Simulation summary

Formula & Space group & System & Method & Remark & Result \\
\hline
K1 Se2 Sm1 & R-3m, rhombohedral & - & r²SCAN+rVV10 & 4f levels left out & energy above hull 0.0 meV/atom; density 4.87 g/cm³ \\
Cr1 In1 O6 Sb1 & P4_2nm, tetragonal & - & r²SCAN+U & - & highest phonon frequency 778 cm-1; mean phonon frequency 384 cm-1; Debye temperature of the mean phonon frequency 737 K; widest phonon gap 20 cm-1; zero point energy 71.5 meV/atom; isochoric specific heat at 298 K 0.432 J/(g K) \\
Au1 I2 Rb1 & R-3m, rhombohedral & - & r²SCAN+rVV10 & - & electrons per atom (filled shells, Rb 4p) 6.0; band centre from the valence band top (filled shells, Rb 4p) -10.02 eV; electrons per atom (filled shells, Au 5d) 9.8; band centre from the valence band top (filled shells, Au 5d) -1.78 eV; electrons per atom (filled shells, I 5p) 5.5; band centre from the valence band top (filled shells, I 5p) -1.36 eV \\
Ag1 In1 Y2 & P4/mmm, tetragonal & - & r2SCAN & - & bulk modulus 67 GPa \\
F9 Ga2 In1 & P321, trigonal & evaluated at temperature T = 300 K & r2SCAN & - & lattice thermal conductivity 4.0 W/(m K); isotopically pure lattice thermal conductivity 4.0 W/(m K); lattice thermal conductivity in 100 nm grains 3.1 W/(m K); lattice thermal diffusivity 1.5 mm²/s; isochoric heat capacity 2.70 MJ/(m³ K); heat capacity weighted anharmonic linewidth percent of frequency 2.9 \\
Co1 La2 Ni1 O6 & R-3, rhombohedral & - & r²SCAN+rVV10 & - & calculated band gap 0.4 eV \\
O10 Po2 Ti3 & P-1, triclinic & - & HSE06 & - & electronic permittivity 5.81; lowest optical vibration at Γ 62 cm⁻¹; highest vibration at Γ, with the longitudinal shift 844 cm⁻¹ \\
CaGaAlSe4 & P4/nbm & at 600 K & r²SCAN+rVV10 & - & median free path (heat carriers) 10 nm; median speed (heat carriers) 2.3 km/s; median lifetime (heat carriers) 4.0 ps \\
Ga1 O5 Sc1 Sr2 & Ima2, orthorhombic & substitutional La on the Sr site & HSE06 & - & transition level above valence band (+1/-1) 3.84 eV; transition level below conduction band (+1/-1) 0.67 eV \\
C3 Mn4 Ni3 Sc2 & C2/c, monoclinic & - & r2SCAN & - & volume 11 Å³/atom \\
Al1 B1 Cu2 Se4 & I-4, tetragonal & substitutional Si on the Al site & r²SCAN with HSE06 band edges & - & zero phonon line (hole capture at charge -1) 1.48 eV; relaxation energy (hole capture at charge -1) 0.35 eV; emission peak if radiative (hole capture at charge -1) 1.13 eV; emission width at 300 K (hole capture at charge -1) 0.33 eV \\
K1 Li1 O2 & P6_3/mmc, hexagonal & - & r2SCAN & - & formation energy -1.3 eV/atom \\